Computed values

[r2SCAN shifted to the HSE06 gap] CeThN3H (P3m1): refractive index in the long-wavelength limit = 2.79, ε∞ = 7.78, refractive index at 589 nm = 3.17, long-wavelength Δn = 0.080, refractive-index anisotropy at 589 nm = 0.166, absorption threshold for vertical transitions at α = 1 μm⁻¹ = 2.42 eV